Simulation summary

Formula & Space group & Method & Calculated bandgap energy [eV] \\
\hline
C$_{10}$H$_{20}$O$_{7}$ & P$\bar{1}$ & HSE06 hybrid DFT & 6.83 \\